Computed values

Hf3Zr9O4 (11-20) surface in R32 by r²SCAN → surface energy 1.9 J/m²
I41md NbP(101) on P63/mmc Sc2O2S(0001) by r2SCAN+rVV10 (remark: this method failed a lab check: work of separation) → work of separation W_sep 1.14 J/m²
CoPdS2 in P-6m2 by r²SCAN → formation energy -0.2 eV atom⁻¹
TaNb12Pt3 in Pmmm by r²SCAN → Re(ε) at 633 nm -6.3, imaginary part of the relative permittivity at 633 nm 36